Calculated properties

YMnTe3 [P21/m]
functional: r²SCAN+rVV10
elastic constant (C46): 1.2 GPa

Ca3HfZr2N6 (calcium hafnium zirconium nitride) [C2/m]
functional: DFT (r2SCAN)
elastic constant (C46): 14.5 GPa

TiNb2Cu [P4mm]
functional: DFT (r2SCAN)
elastic constant (C11): 212 GPa
elastic constant (C12): 143 GPa
elastic constant (C13): 106 GPa
elastic constant (C33): 218 GPa
elastic constant (C44): 46.1 GPa
elastic constant (C66): 53.6 GPa

tetragonal niobium oxide phosphate
functional: DFT (r2SCAN)
elastic constant (C16): 1.7 GPa

sodium iron double molybdate [C2/c]
functional: r²SCAN+U
elastic constant (C46): -7.1 GPa

CaPdTe [P63/mmc]
functional: DFT (r2SCAN)
elastic constant (C11): 130 GPa
elastic constant (C12): 94.4 GPa
elastic constant (C13): 28.3 GPa
elastic constant (C33): 71.7 GPa
elastic constant (C44): 19.2 GPa

AgPt2Se4 (silver platinum selenide) [P2/m]
functional: DFT (r2SCAN)
elastic constant (C46): -7.0 GPa

Ba3Nb4O12 (barium niobium oxide) [Im-3m]
functional: DFT (r2SCAN)
elastic constant (C11): 380 GPa
elastic constant (C12): 98.6 GPa
elastic constant (C44): 99.7 GPa